## Mn2NiCuSb2 (R3m)
PBEsol results
unit cell volume (hexagonal axes, Z = 3): 308.9 Å³

## Hf5Pb2B8 (P-6m2)
r²SCAN results
unit cell volume: 197.6 Å³
number of atoms in the cell: 15